First-principles data

We ran DFT (r2SCAN) on a random substitutional alloy of Nb5Se3Sb (I4/m, #87) and found that its E_f is -0.68 eV/atom.

We ran DFT (r2SCAN) on SrMg(TeO3)2 (Pnma, #62) and found that its bulk modulus is 32 GPa.

We ran DFT (r2SCAN) on a dilute Pt impurity in Heusler Co2MnSi (Fm-3m, #225) (remark: it replaces Co; with a chemical potential of -0.57 eV for the replaced atom) and found that its dissolution energy from the elemental solute is -0.71 eV.

When Ca3WN3 (P6_3/m, #176) is calculated with DFT (r2SCAN), the 5d orbital population per W atom (occupied states) is 4.0, the centre of gravity of the occupied W 5d states with respect to the Fermi energy is -4.61 eV, the 2p orbital population per N atom (occupied states) is 4.4 and the centre of gravity of the occupied N 2p states with respect to the Fermi energy is -4.43 eV.